{"formula": "Ag2CdSiSe2S2", "sg": "C2", "xc": "r2SCAN + SOC", "remark": "The undoped crystal's own electrons and holes change the coefficient by 10 μV/K or more up to 10¹⁸ per cm³ at 900 K, and the second set's often at heavier doping and lower temperature too. Those values hang on the gap, and on giving electrons and holes the same relaxation time. r2SCAN usually makes a gap too narrow. HSE06 gives these bands a gap of 1.70 eV", "undoped Seebeck coefficient (600 K) [μV/K]": -654, "undoped Seebeck coefficient (900 K) [μV/K]": -454}
{"formula": "PdSe", "sg": "P4_2/m", "xc": "r2SCAN + SOC", "remark": "The undoped crystal's own electrons and holes change the coefficient by 10 μV/K or more up to 10²⁰ per cm³ at 300 K, up to 10²¹ at 600 K and up to 10²¹ at 900 K, and the second set's often at heavier doping and lower temperature too. Those values, of which some even have their sign reversed, hang on the overlap, and on giving electrons and holes the same relaxation time. r2SCAN can close a real gap. HSE06 gives these bands a gap of 0.29 eV", "undoped Seebeck coefficient (300 K) [μV/K]": 10, "undoped Seebeck coefficient (600 K) [μV/K]": -8, "undoped Seebeck coefficient (900 K) [μV/K]": -38}
{"formula": "AgCd2InSe4", "sg": "I-42m", "xc": "r2SCAN + SOC", "remark": "The undoped crystal's own electrons and holes change the coefficient by 10 μV/K or more up to 10¹⁹ per cm³ at 900 K, and the second set's often at heavier doping and lower temperature too. Those values hang on the gap, and on giving electrons and holes the same relaxation time. r2SCAN usually makes a gap too narrow. HSE06 gives these bands a gap of 1.13 eV", "undoped Seebeck coefficient (a, 600 K) [μV/K]": -432, "undoped Seebeck coefficient (a, 900 K) [μV/K]": -288, "undoped Seebeck coefficient (c, 600 K) [μV/K]": -418, "undoped Seebeck coefficient (c, 900 K) [μV/K]": -280}
{"formula": "Mg2Si", "sg": "Pnma", "xc": "r2SCAN + SOC", "remark": "The undoped crystal's own electrons and holes change the coefficient by 10 μV/K or more up to 10²¹ per cm³ at 300 K, up to 10²¹ at 600 K and up to 10²¹ at 900 K, and the second set's often at heavier doping and lower temperature too. Those values hang on the overlap, and on giving electrons and holes the same relaxation time. r2SCAN can close a real gap", "undoped Seebeck coefficient (300 K) [μV/K]": 7, "undoped Seebeck coefficient (600 K) [μV/K]": 10, "undoped Seebeck coefficient (900 K) [μV/K]": 10}
{"formula": "Zr2Al4C5", "sg": "R-3m", "xc": "r2SCAN + SOC", "remark": "The undoped crystal's own electrons and holes change the coefficient by 10 μV/K or more up to 10²¹ per cm³ at 300 K, up to 10²¹ at 600 K and up to 10²¹ at 900 K, and the second set's often at heavier doping and lower temperature too. Those values, of which some even have their sign reversed, hang on the overlap, and on giving electrons and holes the same relaxation time. r2SCAN can close a real gap. HSE06 gives these bands no gap", "undoped Seebeck coefficient (a, 300 K) [μV/K]": -3, "undoped Seebeck coefficient (a, 600 K) [μV/K]": -6, "undoped Seebeck coefficient (a, 900 K) [μV/K]": -8, "undoped Seebeck coefficient (c, 300 K) [μV/K]": -12, "undoped Seebeck coefficient (c, 600 K) [μV/K]": 0, "undoped Seebeck coefficient (c, 900 K) [μV/K]": 19}
{"formula": "Cu2CdSnTe3S", "sg": "Cm", "xc": "HSE06 + SOC", "undoped Seebeck coefficient (300 K) [μV/K]": -441, "undoped Seebeck coefficient (600 K) [μV/K]": -257, "undoped Seebeck coefficient (900 K) [μV/K]": -172}
{"formula": "Sr3P4", "sg": "Fdd2", "xc": "HSE06 + SOC", "undoped Seebeck coefficient (a, 900 K) [μV/K]": -234, "undoped Seebeck coefficient (b, 900 K) [μV/K]": -632, "undoped Seebeck coefficient (c, 900 K) [μV/K]": -422}
{"formula": "CaBi4S7", "sg": "Cm", "xc": "HSE06 + SOC", "undoped Seebeck coefficient (600 K) [μV/K]": -390, "undoped Seebeck coefficient (900 K) [μV/K]": -333}
{"formula": "Mo2Te3Se", "sg": "P3m1", "xc": "r2SCAN + SOC", "remark": "The undoped crystal's own electrons and holes change the coefficient by 10 μV/K or more up to 10¹⁸ per cm³ at 600 K and up to 10¹⁹ at 900 K, and the second set's often at heavier doping and lower temperature too. Those values, of which some even have their sign reversed, hang on the gap, and on giving electrons and holes the same relaxation time. r2SCAN usually makes a gap too narrow. HSE06 gives these bands a gap of 0.95 eV", "undoped Seebeck coefficient (300 K) [μV/K]": -369, "undoped Seebeck coefficient (600 K) [μV/K]": -189, "undoped Seebeck coefficient (900 K) [μV/K]": -122}
{"formula": "AgAsS2", "sg": "R-3", "xc": "r2SCAN + SOC", "undoped Seebeck coefficient (900 K) [μV/K]": -30}
{"formula": "orthorhombic Cu2GeSe3", "sg": "Imm2", "xc": "r2SCAN + SOC", "remark": "The undoped crystal's own electrons and holes change the coefficient by 10 μV/K or more up to 10²¹ per cm³ at 300 K, up to 10²¹ at 600 K and up to 10²¹ at 900 K, and the second set's often at heavier doping and lower temperature too. Those values, of which some even have their sign reversed, hang on the overlap, and on giving electrons and holes the same relaxation time. r2SCAN can close a real gap", "undoped Seebeck coefficient (300 K) [μV/K]": 3, "undoped Seebeck coefficient (600 K) [μV/K]": -8, "undoped Seebeck coefficient (900 K) [μV/K]": -12}
{"formula": "O3-NiO2", "xc": "r2SCAN+U + SOC", "remark": "The undoped crystal's own electrons and holes change the coefficient by 10 μV/K or more up to 10¹⁸ per cm³ at 900 K, and the second set's often at heavier doping and lower temperature too. Those values hang on the gap, and on giving electrons and holes the same relaxation time. HSE06 gives these bands a gap of 2.56 eV", "undoped Seebeck coefficient (a, 900 K) [μV/K]": -437, "undoped Seebeck coefficient (c, 900 K) [μV/K]": -618}
{"formula": "HgAsP", "sg": "P3m1", "xc": "r2SCAN + SOC", "remark": "The undoped crystal's own electrons and holes change the coefficient by 10 μV/K or more up to 10¹⁹ per cm³ at 600 K and up to 10¹⁹ at 900 K, and the second set's often at heavier doping and lower temperature too. Those values, of which some even have their sign reversed, hang on the gap, and on giving electrons and holes the same relaxation time. r2SCAN usually makes a gap too narrow. HSE06 gives these bands a gap of 0.61 eV", "undoped Seebeck coefficient (300 K) [μV/K]": -257, "undoped Seebeck coefficient (600 K) [μV/K]": -163, "undoped Seebeck coefficient (900 K) [μV/K]": -129}
{"formula": "AuSiAs", "sg": "C2", "xc": "r2SCAN + SOC", "remark": "The undoped crystal's own electrons and holes change the coefficient by 10 μV/K or more up to 10¹⁸ per cm³ at 600 K and up to 10¹⁹ at 900 K, and the second set's often at heavier doping and lower temperature too. Those values hang on the gap, and on giving electrons and holes the same relaxation time. r2SCAN usually makes a gap too narrow. HSE06 gives these bands a gap of 0.78 eV", "undoped Seebeck coefficient (third, 300 K) [μV/K]": 353, "undoped Seebeck coefficient (third, 600 K) [μV/K]": -432, "undoped Seebeck coefficient (third, 900 K) [μV/K]": -274}
{"formula": "Sr3Al2Sn2", "sg": "Immm", "xc": "HSE06 + SOC", "undoped Seebeck coefficient (c, 300 K) [μV/K]": -12, "undoped Seebeck coefficient (c, 600 K) [μV/K]": -27, "undoped Seebeck coefficient (c, 900 K) [μV/K]": -44}
{"formula": "YSc2N3", "sg": "P-3m1", "xc": "r2SCAN + SOC", "remark": "The undoped crystal's own electrons and holes change the coefficient by 10 μV/K or more up to 10¹⁹ per cm³ at 600 K and up to 10²⁰ at 900 K, and the second set's often at heavier doping and lower temperature too. Those values, of which some even have their sign reversed, hang on the gap, and on giving electrons and holes the same relaxation time. r2SCAN usually makes a gap too narrow. HSE06 gives these bands a gap of 0.90 eV", "undoped Seebeck coefficient (300 K) [μV/K]": -281, "undoped Seebeck coefficient (600 K) [μV/K]": -153, "undoped Seebeck coefficient (900 K) [μV/K]": -109}
{"formula": "NiSi3P4", "sg": "I-42m", "xc": "HSE06 + SOC", "undoped Seebeck coefficient (a, 600 K) [μV/K]": 11, "undoped Seebeck coefficient (a, 900 K) [μV/K]": -1, "undoped Seebeck coefficient (c, 600 K) [μV/K]": 157, "undoped Seebeck coefficient (c, 900 K) [μV/K]": 64}
{"formula": "Ga2Te2Se", "sg": "Cc", "xc": "r2SCAN + SOC", "undoped Seebeck coefficient (best conducting, 600 K) [μV/K]": -366, "undoped Seebeck coefficient (best conducting, 900 K) [μV/K]": -569, "undoped Seebeck coefficient (second, 600 K) [μV/K]": -758, "undoped Seebeck coefficient (second, 900 K) [μV/K]": -262, "undoped Seebeck coefficient (third, 600 K) [μV/K]": 279, "undoped Seebeck coefficient (third, 900 K) [μV/K]": 218}
{"formula": "CaMgSi", "sg": "Pnma", "xc": "HSE06 + SOC", "undoped Seebeck coefficient (900 K) [μV/K]": -29}
{"formula": "Tb2MgGe2", "sg": "P4/mbm", "xc": "r2SCAN + SOC", "remark": "The undoped crystal's own electrons and holes change the coefficient by 10 μV/K or more up to 10²¹ per cm³ at 300 K, up to 10²¹ at 600 K and up to 10²¹ at 900 K, and the second set's often at heavier doping and lower temperature too. Those values hang on the overlap, and on giving electrons and holes the same relaxation time. r2SCAN can close a real gap. In the DFT code and without spin-orbit coupling, HSE06 gives these bands no gap", "undoped Seebeck coefficient (a, 300 K) [μV/K]": 9, "undoped Seebeck coefficient (a, 600 K) [μV/K]": 18, "undoped Seebeck coefficient (a, 900 K) [μV/K]": 26, "undoped Seebeck coefficient (c, 300 K) [μV/K]": -4, "undoped Seebeck coefficient (c, 600 K) [μV/K]": -9, "undoped Seebeck coefficient (c, 900 K) [μV/K]": -14}
{"formula": "Mo2Se3S", "sg": "P3m1", "xc": "HSE06 + SOC", "undoped Seebeck coefficient (a, 600 K) [μV/K]": -257, "undoped Seebeck coefficient (a, 900 K) [μV/K]": -116}
{"formula": "SrAl2Si2", "sg": "P-3m1", "xc": "r2SCAN + SOC", "remark": "The undoped crystal's own electrons and holes change the coefficient by 10 μV/K or more up to 10²⁰ per cm³ at 300 K, up to 10²⁰ at 600 K and up to 10²¹ at 900 K, and the second set's often at heavier doping and lower temperature too. Those values, of which some even have their sign reversed, hang on the overlap, and on giving electrons and holes the same relaxation time. r2SCAN can close a real gap. HSE06 gives these bands no gap", "undoped Seebeck coefficient (a, 300 K) [μV/K]": -41, "undoped Seebeck coefficient (a, 600 K) [μV/K]": -64, "undoped Seebeck coefficient (a, 900 K) [μV/K]": -74, "undoped Seebeck coefficient (c, 300 K) [μV/K]": 12, "undoped Seebeck coefficient (c, 600 K) [μV/K]": 31, "undoped Seebeck coefficient (c, 900 K) [μV/K]": 42}
{"formula": "Cu2WTe4", "sg": "I-42m", "xc": "r2SCAN + SOC", "remark": "The undoped crystal's own electrons and holes change the coefficient by 10 μV/K or more up to 10¹⁸ per cm³ at 600 K and up to 10¹⁹ at 900 K, and the second set's often at heavier doping and lower temperature too. Those values hang on the gap, and on giving electrons and holes the same relaxation time. r2SCAN usually makes a gap too narrow. HSE06 gives these bands a gap of 0.95 eV", "undoped Seebeck coefficient (a, 300 K) [μV/K]": 712, "undoped Seebeck coefficient (a, 600 K) [μV/K]": 395, "undoped Seebeck coefficient (a, 900 K) [μV/K]": 296, "undoped Seebeck coefficient (c, 300 K) [μV/K]": -158, "undoped Seebeck coefficient (c, 600 K) [μV/K]": -133, "undoped Seebeck coefficient (c, 900 K) [μV/K]": -114}
{"formula": "Ag2CdGeO4", "sg": "I-4", "xc": "r2SCAN + SOC", "remark": "The undoped crystal's own electrons and holes change the coefficient by 10 μV/K or more up to 10²⁰ per cm³ at 300 K, up to 10²⁰ at 600 K and up to 10²¹ at 900 K, and the second set's often at heavier doping and lower temperature too. Those values, of which some even have their sign reversed, hang on the overlap, and on giving electrons and holes the same relaxation time. r2SCAN can close a real gap. HSE06 gives these bands a gap of 0.83 eV", "undoped Seebeck coefficient (300 K) [μV/K]": -19, "undoped Seebeck coefficient (600 K) [μV/K]": -40, "undoped Seebeck coefficient (900 K) [μV/K]": -57}